Computed values

formula  symmetry  system  theory  remark  result
tetragonal Yb2CdGe2  No. 127  -  DFT (r2SCAN)  -  plasma frequency 2.83 eV; rms Fermi velocity 3.00 ×10⁵ m/s; resistivity times mean free path 19.2 ×10⁻¹⁶ Ω m²; lowest plasma frequency 2.32 eV; highest plasma frequency 3.65 eV; resistivity times mean free path along best axis 11.1 ×10⁻¹⁶ Ω m²
monoclinic Na2PuGeTe4  No. 10  -  r²SCAN+rVV10  -  electron density of states mass 7.9 m_e; effective density of conduction states at 300 K 5.6e+20 per cm³; distance to the next conduction band of its spin 0.00 eV; hole mass 0.59 m_e; hole density of states mass 0.68 m_e; effective density of valence states at 300 K 1.4e+19 per cm³
cubic Y3InC  No. 221  electron carriers  r²SCAN with spin–orbit coupling  The undoped crystal's own electrons and holes change the coefficient by 10 μV/K or more up to 10²⁰ per cm³ at 300 K, up to 10²⁰ at 600 K and up to 10²¹ at 900 K, and the second set's often at heavier doping and lower temperature too. Those values hang on the overlap, and on giving electrons and holes the same relaxation time. r2SCAN can close a real gap. HSE06 gives these bands no gap  Seebeck coefficient at 600 K (doping 1e+18 per cm³) -31 μV/K; Seebeck coefficient at 600 K (doping 1e+19 per cm³) -34 μV/K; Seebeck coefficient at 600 K (doping 1e+20 per cm³) -57 μV/K; Seebeck coefficient at 600 K (doping 1e+21 per cm³) -68 μV/K
antiperovskite Ca3SnO(110)  No. 221  -  DFT (r2SCAN)  on (110), N next to Ca, H to Ca and O  barrier to splitting adsorbed NH3 in r2SCAN 0.44 eV; transition-state energy for splitting NH3 in r2SCAN -0.358 eV
ScPtAs  F-43m  elements: metals  DFT (r2SCAN)  -  energy of the cheapest swap of two unlike atoms 4.18 eV
tetragonal SrTiPt2Zn  No. 119  -  DFT (r2SCAN)  -  colour CIELAB (L*) 72; colour CIELAB (a*) 6; colour CIELAB (b*) -7; colour CIELAB (C*) 9
Ca2PdSn  Amm2  -  DFT (r2SCAN)  -  shear modulus 11.9 GPa; Young's modulus 32.4 GPa; Poisson ratio 0.36; density 4.57 g/cm³; hydrostatic bulk modulus 35.3 GPa; universal anisotropy index 5.0
orthorhombic YMoO3  No. 62  neutral Y vacancy, at the Y-rich extreme  r²SCAN+U  -  change of net moment 1 μB
tetragonal In2AsP  No. 115  -  r²SCAN+rVV10  without LO-TO splitting  top optical phonon 302 cm⁻¹
YCuHfS4  Imma  -  DFT (r2SCAN)  -  lowest optical phonon at the zone centre (negative if imaginary) 52.92 cm⁻¹; mean lattice thermal conductivity at 300 K 2.496 W/(m K); mean lattice thermal conductivity at 300 K with a single isotope of each element 2.501 W/(m K)
(Hf0.53Ti0.47)O2 glass  -  -  r²SCAN with HSE06's shift  a learned potential made the glass  computed Tauc gap 4.274 eV; refractive index at 633 nm 2.238
tetragonal CuInSn  No. 131  -  DFT (LDA)  doubtful: it includes the strain energy of another functional's geometry  energy relative to the F-43m structure -0.86 meV/atom